{"compound": "Ti2CoCu", "space_group": "I4/mmm", "method": "PBEsol", "speed of sound (shear waves, polycrystal) [km/s]": 2.700, "elastic-constant Debye temperature T_D [K]": 381.4}